[HSE06] zinc-blende MgSe in F-43m, Co on Mg's site: transition level ε(-1/0) measured from the VBM = 3.42 eV, transition level ε(-1/0) measured down from the CBM = 0.24 eV
[HSE06] Ca3BN3 in P4/mmm, No. 123, Fe_Ca, site 1a at 0 0 0: transition level ε(0/+1) measured from the VBM = 0.47 eV, transition level ε(0/+1) measured down from the CBM = 0.85 eV